DFT results

Task: estimate the r2SCAN+rVV10 result for P2<sub>1</sub>/m Zn<sub>3</sub>Mo<sub>2</sub>O<sub>9</sub> (001) covered by I-42d silver indium sulfide (101).
Answer: work of separation 0.65 J/m², shortest distance across 2.11 Å and interface dipole -0.57 eV

Q: What does r2SCAN+rVV10 give for Cmce LaOS (201) covered by P4<sub>2</sub>/nmc mercuric iodide (001)?
A: The work of separation is 0.299 J/m², the shortest distance across is 3.02 Å and the interface dipole is 0.217 eV.

Q: What does r2SCAN+rVV10 give for Pm-3m TmAu (110) covered by I4/m Nb<sub>5</sub>Te<sub>4</sub> (110)?
A: The work of separation is 1.45 J/m², the shortest distance across is 3.03 Å and the contact potential is 0.29 eV.

Task: estimate the r2SCAN+rVV10 result for Cmcm zirconium monosilicide (001) covered by P6<sub>4</sub>22 tantalum disilicide (10-11).
Answer: work of separation 2.86 J/m², shortest distance across 2.33 Å and contact potential 1.04 eV

Task: estimate the r2SCAN+rVV10 result for P63/mmc AuSn(10-11) on P4/nmm SrHBr(001) (remark: this method failed a lab check: work of separation).
Answer: work of separation 0.35 J/m²

Q: What does r2SCAN+rVV10 give for I4/mmm bismuth oxytelluride (101) covered by Fm-3m nickel disilicide (111) (remark: this method failed a lab check: work of separation)?
A: The work of separation is 1.07 J/m².

Task: estimate the r2SCAN+rVV10 result for P63/mmc Dy(0001) on R-3m Ti5Al2C3(0001).
Answer: work of separation 3.11 J/m², shortest distance across 3.04 Å and contact potential -1.41 eV

Task: estimate the r2SCAN+rVV10 result for C2/c yttrium niobate (010) covered by Pbca hafnium oxide (010).
Answer: work of separation 2.72 J/m², shortest distance across 2.12 Å and interface dipole 0.658 eV

Q: What does r2SCAN+rVV10 give for I4mm PZT 50/50 (110) [perovskite (100)] covered by Fm-3m gold (100) (remark: this method failed a lab check: work of separation)?
A: The work of separation is 1.05 J/m².

Task: estimate the r2SCAN+rVV10 result for F-43m cadmium telluride (100) covered by Fm-3m lead sulfide (100).
Answer: work of separation 0.448 J/m², shortest distance across 2.65 Å and interface dipole -0.871 eV

Task: estimate the r2SCAN+rVV10 result for Pm-3m MgAu (110) covered by Fm-3m titanium nitride (100), coincidence cell 2.
Answer: work of separation 1.16 J/m², shortest distance across 2.34 Å and contact potential -1.34 eV

Q: What does r2SCAN+rVV10 give for F-43m cadmium telluride (110) covered by Fm-3m sodium hydride (100)?
A: The work of separation is 0.333 J/m², the shortest distance across is 1.88 Å and the interface dipole is -1.79 eV.

Q: What does r2SCAN+rVV10 give for I4<sub>1</sub>/amd tin (110) covered by Im-3m sodium (100), coincidence cell 2?
A: The work of separation is 1.13 J/m², the shortest distance across is 3.02 Å and the contact potential is -1.89 eV.

Q: What does r2SCAN+rVV10 give for Cmcm YGe3(010) on R-3 ZnPtF6(11-20) (remark: this method failed a lab check: work of separation)?
A: The work of separation is 5.67 J/m².

Q: What does r2SCAN+rVV10 give for I4/mcm pentavanadium trisilicide (101) covered by I4<sub>1</sub>/amd tin (101)?
A: The work of separation is 2.71 J/m², the shortest distance across is 2.70 Å and the contact potential is 0.208 eV.

Task: estimate the r2SCAN+rVV10 result for P6<sub>3</sub>/mmc molybdenum diselenide (0001) covered by P-4m2 CdZnTe<sub>2</sub> (100) [zincblende (110)].
Answer: work of separation 0.219 J/m², shortest distance across 3.48 Å and interface dipole -0.0281 eV

Task: estimate the r2SCAN+rVV10 result for R3m barium titanate (11-20) covered by Pnma antimony selenide (100).
Answer: work of separation 0.550 J/m², shortest distance across 3.01 Å and interface dipole 0.00704 eV

Task: estimate the r2SCAN+rVV10 result for F-43m indium phosphide (110) covered by R-3m RbDyS<sub>2</sub> (10-14).
Answer: work of separation 0.630 J/m², shortest distance across 2.62 Å and interface dipole -1.33 eV

Task: estimate the r2SCAN+rVV10 result for F-43m zinc sulfide (110) covered by P-6m2 niobium nitride (10-11) (remark: this method failed a lab check: work of separation).
Answer: work of separation 2.24 J/m²

Task: estimate the r2SCAN+rVV10 result for Fm-3m La(100) on P63mc BeO(10-10) (remark: this method failed a lab check: work of separation).
Answer: work of separation 0.924 J/m²

Q: What does r2SCAN+rVV10 give for P2<sub>1</sub> ditellurium pentoxide (001) covered by Pbcn ditungsten carbide (010) (remark: this method failed a lab check: work of separation)?
A: The work of separation is 3.62 J/m².

Task: estimate the r2SCAN+rVV10 result for P4/mmm FeNi(101) on Pnma GeS(100) (remark: this method failed a lab check: work of separation).
Answer: work of separation 1.44 J/m²

Q: What does r2SCAN+rVV10 give for R-3m KYS<sub>2</sub> (10-14) covered by Pnma iron carbide (110) (remark: this method failed a lab check: work of separation)?
A: The work of separation is 1.40 J/m².

Q: What does r2SCAN+rVV10 give for Ni(001) on Al2O3(11−20) (corundum structure) (remark: this method failed a lab check: a work of adhesion's change between two substrates)?
A: The work of separation is 1.77 J/m², the work of adhesion (at most twice the metal's surface energy) is 1.77 J/m² and the contact angle is 113 degrees.
In the lab, Ni on Al2O3 shows a work of adhesion of 0.518 J/m² (polycrystal, sintered at 1400 C in Ar).